Simulation summary

Within DFT-r2SCAN, Ca2InGa2GeSi2O12F (P21/m) is found to have an electron density-of-states effective mass of 0.43 m_0, a valence-band DOS effective mass of 5.80 m_0, a minimum interband spacing to the next-higher band over near-edge electron states of 1.59 eV, a smallest principal value of the conduction-band effective mass tensor of 0.39 m_0, a heaviest principal electron mass of 0.50 m_0 and an absolute CBM offset between spin channels of 0.00 eV. 8H-CSi was studied in DFT-r2SCAN, where its electron density-of-states effective mass equals 0.84 m_0, its valence-band DOS effective mass equals 2.09 m_0, its minimum interband spacing to the next-higher band over near-edge electron states equals 0.16 eV, its smallest principal value of the conduction-band effective mass tensor equals 0.35 m_0, its heaviest principal electron mass equals 0.42 m_0 and its absolute CBM offset between spin channels equals 0.00 eV. When CSi (alpha, wurtzite, P63mc) is measured, the electron mass is 0.6 m_e (300 K).